r2SCAN+rVV10 predicts that K$_2$PdBr$_3$F$_3$ (space group R3m, rhombohedral) has a magnetic moment of 0.00 μB per formula unit.